Calculations on SrAcGaTiO6 in No. 216 (gap: own, wavelength: 266, thickness: 500) with an independent-particle absorption spectrum (r2SCAN, shifted to PBE0's gap) yield a computed energy of the absorption threshold above the fundamental gap of 0.09 eV, a 266 nm refractive index of 2.27 and a birefringence at a wavelength of 266 nm of 0.000.
As measured, HgSO4 (Pmn21) has a refractive index of 1.81 (at 589 nm, middle principal value). Calculations on HgSO4 in No. 63 with an independent-particle absorption spectrum (r2SCAN, shifted to G0W0's gap) yield a computed energy of the absorption threshold above the fundamental gap of 1.39 eV, a birefringence at a wavelength of 589 nm of 0.049 and a 589 nm refractive index of 1.73.
Calculations on SrSnGeO5 in No. 15 with an independent-particle absorption spectrum (r2SCAN, shifted to HSE06's gap) yield a computed energy of the absorption threshold above the fundamental gap of 0.50 eV, a birefringence at a wavelength of 589 nm of 0.037 and a 589 nm refractive index of 1.82.
Calculations on SrCaYBiO6 in No. 2 with an independent-particle absorption spectrum (r2SCAN, shifted to HSE06's gap) yield a computed energy of the absorption threshold above the fundamental gap of 0.35 eV, a birefringence at a wavelength of 589 nm of 0.024 and a 589 nm refractive index of 2.03.
Calculations on defect chalcopyrite CdAl2Te4 in No. 82 with an independent-particle absorption spectrum (r2SCAN, shifted to HSE06's gap) yield a computed energy of the absorption threshold above the fundamental gap of 0.25 eV, a birefringence at a wavelength of 589 nm of 0.008 and a 589 nm refractive index of 2.96.